Calculated properties

At the r2SCAN+rVV10 level, copper zinc germanium selenide (001) [I$\bar{4}$2m] on a molybdenum diselenide (0001) [P6$_{3}$/mmc] substrate shows a work of separation of 0.36 J/m², a shortest distance across of 2.49 Å and an interface dipole of 0.35 eV.